Simulation summary

Q: What does r2SCAN give for Mg2Zr6Pt in P-62m?
A: The total magnetic moment is 0.00 μB per formula unit.

Q: What does r2SCAN+rVV10 give for TiNb4Se10 in Pm (remark: the magnetic order is undecided)?
A: The total magnetic moment is 0.00 μB per formula unit.

Q: What does r2SCAN+U give for KV(HPO3)2 in Cmc21?
A: The total magnetic moment is 2.00 μB per formula unit.

Q: What does r2SCAN give for Ti3GeN in Cmcm?
A: The total magnetic moment is 0.00 μB per formula unit.

Q: What does r2SCAN give for Pt3Cd2In2 in R-3m?
A: The total magnetic moment is 0.00 μB per formula unit.

Q: What does r2SCAN+D4 give for SbSI in P-3m1?
A: The total magnetic moment is 0.00 μB per formula unit.

Task: estimate the r2SCAN result for Li6Mg5Sb4O16F4 in I-4.
Answer: total magnetic moment 0.00 μB per formula unit

Task: estimate the r2SCAN result for CaNiC in P42/mmc.
Answer: total magnetic moment 0.00 μB per formula unit

Q: What does PBEsol give for P2MnFeO6 in R3m (remark: another spin order may be lower)?
A: The total magnetic moment is 1.0 μB per formula unit.

Task: estimate the r2SCAN result for NaLi2B3C3 in Pnma.
Answer: total magnetic moment 0.00 μB per formula unit

Task: estimate the r2SCAN result for NaCu3Te2 in R-3m.
Answer: total magnetic moment 0.00 μB per formula unit

Q: What does PBEsol give for IrV2NbO8 in Cmmm (remark: another spin order may be lower)?
A: The total magnetic moment is 1.13 μB per formula unit.

Q: What does optB86b-vdW give for KInBr3 in R-3?
A: The total magnetic moment is 0.00 μB per formula unit.

Q: What does PBE give for ErAu2 in I4/mmm (remark: 4f moments left out)?
A: The total magnetic moment is 0.00 μB per formula unit.

Task: estimate the r2SCAN+D4 result for AlGeS3 in P-31m.
Answer: total magnetic moment 0.00 μB per formula unit

Task: estimate the r2SCAN+rVV10 result for monoclinic double perovskite strontium gadolinium tantalate (remark: the magnetic order is undecided).
Answer: total magnetic moment 7.0 μB per formula unit